crystal  symmetry  case  method  remark  result
Ag2Se2O7  P2_1/c  -  DFT (r2SCAN)  -  volume 15.1 Å³/atom
intermetallic CoPd4  I4/m  spins ferromagnetic  DFT (r2SCAN)  -  magnetic moment 0.69 Bohr magnetons per atom
CrSi2-type niobium digermanide  -  spin-orbit: if heavy  DFT (r2SCAN)  -  ρ(300 K) for 8 nm × 8 nm wire (r2SCAN, SOC-corrected where applicable) 58.2 micro-ohm cm
Ba4PbBi2SbO12  R-3  -  DFT (r2SCAN)  -  transparency bandwidth above the lowest plasmon energy 0.91 eV; spectral width of the hyperbolic region 0.00 eV; chroma C* 28; L* value 57; a* (redness/greenness) -3; yellowness (b*) 28
CuInHfS4 (copper indium hafnium sulfide)  Imma  vacant hafnium site  r2SCAN with HSE06 band edges  further charges may be stable  ZPL energy for electron capture by the +1 charge state 0.87 eV; Franck–Condon relaxation energy on electron trapping by the +1 charge state 0.57 eV
Ca4Al6CrO16 (calcium aluminum chromium oxide)  I-4  -  DFT (r2SCAN)  -  Froehlich coupling parameter of the electron polaron 13.6; hole Fröhlich coupling constant 15.3; mean LO phonon frequency ω_LO 47 meV
Zr2GaC (zirconium gallium carbide)  R-3m  -  DFT (r2SCAN)  -  ħω_p,a 4.8 eV; plasma energy along the c axis 2.8 eV
ZrRh3 (110)/Rb2O (110) interface, lattice match 2  -  -  r2SCAN+rVV10  -  d_min (film–substrate) 1.98 Å; potential step due to the interface dipole 3.00 eV
Ba4Nb3O12 (barium niobium oxide)  P6_3mc  -  DFT (r2SCAN)  has imaginary modes  most imaginary phonon frequency -31 cm⁻¹
InPO4 (011)/PbTe (100) heterointerface  -  -  r2SCAN+rVV10 with HSE06 band edges  -  E_v(InPO4) - E_v(PbTe) -3.13 eV
monoclinic calcium gallate  -  chlorine incorporated on the oxygen sublattice, site 4e at 0.03 0.53 0.82, in the growth that favours it most  r2SCAN with HSE06 band edges  -  formation energy at the VBM for charge state +1 -1.69 eV; formation energy at the VBM for charge state -1 7.17 eV
RbK2Tl3Cl6 (rubidium potassium thallium chloride)  C2/m  -  r2SCAN+rVV10  -  G 8.3 GPa; Young's modulus (Y) 22.2 GPa; Poisson's ratio ν 0.33; crystal density 4.27 g/cc; bulk modulus 22.1 GPa; A^U 5.6